Crystal & Space group & System & Method & Remark & Result \\
\hline
rocksalt scandium(III) nitride & Fm-3m & Pb_{Sc} defect, 1 in every 16 substituted & GGA-PBEsol & - & near-Fermi-level density of states (DOS, window half-width ≈ 0.4 eV) 0.119 states/eV per atom \\
Ti2AlN & C2/m & - & r²SCAN & - & near-Fermi-level density of states (DOS, window half-width ≈ 0.4 eV) 0.480 states/eV per atom; frequency of the highest optical mode at Γ in the computed cell 621.2 cm^-1 \\
PbHg3Te4 & Amm2 & Imm2 ordering & r²SCAN & doubtful: a label or description may not fit the structure that was computed & near-Fermi-level density of states (DOS, window half-width ≈ 0.4 eV) 0.217 states/eV per atom; energy relative to the Amm2 ordering -0.004 meV per atom \\
Ta2GeP & Pc & - & GGA-PBEsol & - & near-Fermi-level density of states (DOS, window half-width ≈ 0.4 eV) 0.568 states/eV per atom; Voigt–Reuss–Hill shear modulus 95.97 GPa; VRH-averaged elastic modulus E 247.2 GPa; frequency of the highest optical mode at Γ in the computed cell 377.0 cm^-1; Poisson's ratio from the Hill-averaged bulk and shear moduli 0.288; polycrystalline longitudinal sound velocity 5.225 km/s \\